Computed values

Compound; Symmetry; Case; Functional; Remark; Result
V8Rh; I4/mmm; +2.4% uniaxial strain along [001], other dimensions held; r2SCAN; -; computed E_g 0.00 eV
PbLa₇GaAl₇O₂₄; No. 1; -; r²SCANh; -; formation energy -3.36 eV atom⁻¹
NbVRu2; P4/mmm; (110) surface, 4.1 Å film; HSE06; -; electronic density of states near the Fermi level (within about 0.2 eV) 1.011 states/eV per atom
Sc₂Se₂S; No. 12; F_S center, at the defect's most favorable μ limit; r²SCAN with HSE06 band edges; -; "E_form at the VBM (q = +1) -0.42 eV; E_form at the VBM (q = 0) 1.09 eV"
ordered Cd₀.₇₅Mg₀.₂₅S; No. 160; -; HSE06; -; "a-axis lattice constant 4.126 angstrom; unit-cell parameter c 40.39 angstrom; theoretical density 4.098 g cm⁻³; mean nearest-neighbour distance 2.510 angstrom; average distance d_avg from S to the 4 nearest atoms 2.526 angstrom"
MgNi₃B₂; No. 191; -; r2SCAN; -; atomic volume 10.1 Å3/atom
ordered CaTe₀.₂Se₀.₈; No. 87; T = 600 K; r²SCAN+rVV10; -; "a-axis lattice thermal conductivity of a single 100 nm grain 2.6 W/m-K; lattice thermal conductivity κ_L of an individual 100 nm crystallite along the b axis 2.6 W/m-K; intragranular κ_lat along the c axis (grain size 100 nm) 3.1 W/m-K"
substitutional N on the Si site at the type-A CoSi₂/Si(111) interface; -; 1.95·10¹⁴ at./cm²; HSE06; "another sort of site lies lower; the contact is strongly strained; an idealized interface; the same calculation in r2SCAN failed its lab check"; impurity segregation energy (interface minus bulk CoSi₂) -2.08 eV
CsRb₂Bi₃Te₂SSe₃; No. 8; -; DD-RSH-CAM; -; computed E_g 1.70 eV
NbCoRhIr; No. 47; -; r2SCAN; With all its spins parallel, the crystal lies 35 meV per spin above this order in r2SCAN, which is far more than in the model. So its spins don't follow the model, and none of these values can be relied on; mean combined spin moment of each Co atom and the polarization it induces 1.34 Bohr magnetons
CoNiCuAl₂; No. 156; -; HSE06; without LO-TO splitting; highest optical phonon frequency at Γ 391 1/cm
CaYAu4; Amm2; -; r2SCAN; -; computed band-gap energy (incl. SOC) 0.00 eV